SnSi4C3Ge2 (space group No. 8) / HSE06 / conventional cell volume (Z = 2): 298.3 Å³
Sn3Pt2S7Se3 (space group P3m1) / r2SCAN+D3(BJ) / unit cell volume: 331.3 Å³ / number of atoms in the cell: 15
TaMo (space group No. 65) / PBEsol / unit cell volume (4 atoms): 65.44 Å³
RbLuCoO3 (space group No. 63) / r2SCAN+U / unit cell volume (Z = 4): 396.2 Å³
ZnO (zinc oxide) (space group No. 216) / PBEsol / unit cell volume: 94.21 Å³ / number of atoms in the cell: 8
VGaF6 (space group R-3) / HSE06 / volume of the unit cell (hexagonal axes): 306.8 Å³ / number of atoms in the cell: 24 / volume per atom: 12.78 Å³
Ti7Si4 (space group No. 166) / PBEsol / unit-cell volume (hexagonal axes): 502.2 Å³ / number of formula units Z: 3
GaAl3N4 (space group Pmn21) / HSE06 / unit cell volume: 169.9 Å³ / number of formula units Z: 2
SeICl (space group No. 1) / HSE06+D3 / volume of the conventional unit cell: 235.7 Å³ / number of formula units Z: 2 / volume per atom: 39.29 Å³
Pr2Fe17C3 (space group No. 166) / r2SCAN / cell volume V (hexagonal axes, Z = 3): 851.4 Å³ / volume per atom: 12.90 Å³
CsK2MnSe4 (space group No. 121) / PBEsol / unit cell volume (Z = 2): 562.4 Å³
BaPt4Cd (space group No. 216) / LDA / unit cell volume: 445.9 Å³ / number of atoms in the cell: 24
Tl5Se3 (space group No. 166) / r2SCAN / volume of the unit cell (hexagonal axes): 744.0 Å³ / number of atoms in the cell: 24
ScNi3 (space group No. 115) / r2SCAN / volume of the conventional unit cell: 153.1 Å³ / number of formula units Z: 3
tetragonal ruthenium sesquisilicide / PET-MAD-S 1.6+D3(BJ) (machine-learned potential) / unit cell volume: 271.2 Å³ / number of formula units Z: 4
SnGe5C2 (space group No. 160) / PBEsol / cell volume (hexagonal axes, 24 atoms): 446.3 Å³ / volume per atom: 18.60 Å³
Cs2PbSnI6 (space group No. 83) / PBEsol / unit-cell volume (Z = 1): 463.0 Å³
Sm3WO7 (space group No. 20) / r2SCAN / cell volume V: 614.2 Å³ / number of atoms in the cell: 44
Cu5NiAl6Se10S2 (space group No. 25) / r2SCAN / volume of the conventional unit cell (48 atoms): 1003 Å³ / volume per atom: 20.90 Å³
Mn6CoNi (space group No. 187) / MEAM (force field) / conventional cell volume: 96.34 Å³ / number of atoms in the cell: 8 / volume per atom: 12.04 Å³
Cs2KYCl6 (space group No. 225) / HSE06 / conventional cell volume: 1434 Å³ / number of formula units Z: 4 / volume per atom: 35.84 Å³
ScGaSe2Te (space group Imm2) / PBEsol / unit-cell volume (Z = 2): 253.3 Å³
LiCdPS4 (space group I-4) / WC / unit cell volume (Z = 2): 323.0 Å³
CaAg2La (space group No. 71) / PET-OMAD-S (machine-learned potential) / volume of the unit cell (Z = 2): 206.6 Å³ / volume per atom: 25.83 Å³